First-principles data

## I4/mcm Pt3Ge(211) on Fm-3m MgO(100)
r2SCAN+rVV10 results
remark: this method failed a lab check: work of separation
separation work: 0.94 J m⁻²

## triclinic C14H20MnN2O10 [P-1, #2]
r2SCAN+rVV10 results
ΔE_hull: 147 meV/atom
E_coh: 4.77 eV per atom
density: 1.75 g cm⁻³

## WMoPt2 [Pmmm]
PET-OMat-S (machine-learned potential) results
polycrystalline shear modulus in the Voigt-Reuss-Hill approximation: 137.8 GPa
VRH Young's modulus: 353.7 GPa
Poisson's ratio (Hill): 0.283
longitudinal sound speed in the polycrystalline material: 5.035 km s⁻¹
transverse acoustic velocity vT in polycrystalline form: 2.769 km s⁻¹
Debye temperature derived from elastic moduli: 368.7 K

## amorphous germanium-tellurium-selenium (43 at.% Ge, 17 at.% Te and 40 at.% Se)
r2SCAN+rVV10 results
remark: a learned potential made the glass
phonon heat capacity Cv(500 K) in the harmonic approximation: 0.290 J/(g K)
phonon heat capacity Cv(600 K) in the harmonic approximation: 0.292 J/(g K)

## Y2Be2GeO7 [P-421m]
r²SCAN results
Fröhlich coupling constant α for electrons: 2.13
polaronic binding energy of a conduction electron: 152 meV
e⁻ polaron eff. mass: 0.82 m_0
average LO phonon energy: 69 meV

## trigonal As2Ni2Sr [P-3m1, #164]
HSE results
mean atomic volume: 19 Å³/atom

## orthorhombic CuPdRhZr [Pmmm, #47]
LDA results
ΔHf: -0.7 eV per atom

## monoclinic AgN2O6Rb [P21/c, #14]
r²SCAN results
ΔHf: -0.7 eV per atom

## SrPt3ZnB [P6/mmm]
r²SCAN results
imaginary part of the dielectric constant due to interband transitions at 3 eV: 8.9
imaginary part of the dielectric constant due to interband transitions at 5 eV: 6.2

## hexagonal CCrMoTa [P63mc, #186]
r²SCAN results
density: 10.07 g cm⁻³
energy relative to the most stable decomposition products: 317 meV/atom
E_coh: 6.21 eV per atom
DOS at EF: 0.43 per eV per atom

## hexagonal B23C18N23 [P-6m2, #187]
HSE results
computed energy gap: 0.0 eV

## tetragonal La2O2Te [I4/mmm, #139], hydrogen interstitial
DD-RSH-CAM results
(1+/1-) thermodynamic transition level above the valence band edge: 1.27 eV
(1+/1-) thermodynamic transition level below the conduction band edge: 1.79 eV

## a-Zr20.6Hf14.9O51.6N12.9
r2SCAN+rVV10 results
remark: a learned potential made the glass; this method failed its lab check; its conductivities tend to be low
Allen–Feldman thermal conductivity κAF at T = 100 K: 0.435 W/m·K
Allen–Feldman thermal conductivity κAF at T = 150 K: 0.611 W/m·K
Allen–Feldman thermal conductivity κAF at T = 200 K: 0.742 W/m·K
Allen–Feldman thermal conductivity κAF at T = 250 K: 0.836 W/m·K
Allen–Feldman thermal conductivity κAF at T = 400 K: 0.986 W/m·K
Allen–Feldman thermal conductivity κAF at T = 500 K: 1.03 W/m·K

## orthorhombic CuGaTi [Cmcm, #63]
r²SCAN results
bare intraband plasma frequency ħω_p: 3.62 eV
smallest principal value of unscreened ħω_p: 2.18 eV
lowest-energy plasmon: 15.72 eV
fraction of incident sunlight absorbed by an opaque specimen: 45 %
luminous transmittance of a 10 nm thick film: 19 %
hyperbolic bandwidth: 0.00 eV

## TaW4Ti [Cmm2]
r²SCAN results
density of states within about 0.2 eV of the Fermi energy: 0.827 states/eV per atom
directionally averaged bare plasma frequency: 5.507 eV
directionally averaged resistivity–mean free path product: 8.832 10⁻¹⁶ Ω m²

## monoclinic O4PuTa [P2/c, #13]
r²SCAN results
ΔE_hull: 5 meV/atom
E_coh: 7.12 eV per atom
density: 10.29 g cm⁻³
formation enthalpy with spin-orbit coupling: -3.343 eV per atom

## tetragonal Al5Ni4Zn [P4/mmm, #123]
r²SCAN results
average QTAIM atomic volume of Ni: 18.1 Å3
average QTAIM atomic volume of Zn: 17.5 Å3
average QTAIM atomic volume of Al: 6.7 Å3

## brannerite-type O6V2Zn [C2/m, #12], substitutional nitrogen on the oxygen site, most favourable growth environment for this defect, position 4i, (x, y, z) = (0.31, 0, 0.43)
r2SCAN with HSE06 band edges results
remark: further charges may be stable
E_form (EF at midgap): 4.07 eV

## tetragonal I5MgRb3 [I4/mcm, #140]
r2SCAN+rVV10 results
average QTAIM atomic volume of Rb: 30.2 Å3
average QTAIM atomic volume of Mg: 6.9 Å3
average QTAIM atomic volume of I: 57.1 Å3

## zircon-type LuVO4 [I41/amd]
r2SCAN+D4 results
total magnetic moment per atom: 0.0 μ_B/atom

## C4H6O2N2 [Pc]
r2SCAN+rVV10 results
energy offset between the first and second valence bands: 0.02 eV

## chalcopyrite BeSnAs2 [I-42d]
r²SCAN results
compression modulus: 68 GPa

## monoclinic NiP3Sn2 [Cm, #8]
AM05 results
remark: doubtful: it includes the strain energy of another functional's geometry
ΔHf: -0.1 eV per atom

## monoclinic Ba2F8Sn [C2/m, #12], (20-1) facet, outermost layer F, subsurface F and Ba
r²SCAN results
filled surface-state level above Ev: 0.41 eV
mean in-plane tensile surface stress: 0.3 N/m

## tetragonal PtS [P42/mmc, #131], lithium interstitial
HSE results
(1+/0) thermodynamic transition level above the valence band edge: 1.63 eV
(1+/0) thermodynamic transition level below the conduction band edge: 0.02 eV

## Mn5TiO12 [C2/m]
r2SCAN+U+rVV10 results
ΔHf: -2.0 eV per atom

## hexagonal CsNaPdSi2 [P-6m2, #187]
SevenNet-0 (machine-learned potential) results
softest optical mode frequency at q = 0 (negative if unstable): -75.73 cm⁻¹

## NbFeB3 [Cmcm]
r²SCAN results
orbital-resolved DOS at EF for Nb 4d (eV⁻¹ per Nb atom): 0.45
orbital-resolved DOS at EF for Fe 3d (eV⁻¹ per Fe atom): 0.82
orbital-resolved DOS at EF for B 2p (eV⁻¹ per B atom): 0.062

## monoclinic RbS8V5 [Cm, #8], at 600 kelvin
r²SCAN results
percentage ratio of third-order to harmonic forces under classical thermal sampling: 24
4ph percentage of the scattering rate of heat-carrying modes: 15
percentage of κ_lat carried by phonon coherences: 12

## monoclinic Au8In2Si [Cm, #8]
HSE results
computed energy gap: 0.0 eV

## trigonal AgBRh2 [P-3m1, #164]
r²SCAN results
remark: metallic, and in good metals electrons carry most of the heat
Pugh ratio (K/G): 4.63
speed of longitudinal sound waves: 4.45 km s⁻¹
transverse wave speed cT: 1.82 km s⁻¹
average sound velocity: 2.06 km s⁻¹
θ_Debye: 260 K
lower limit of lattice thermal conductivity: 0.80 W/m·K

## Mg2Ir3PdSi4 [P-4m2]
r²SCAN results
hyperbolic bandwidth: 0.00 eV
average interband ε₂ between 800 and 2500 nm: 42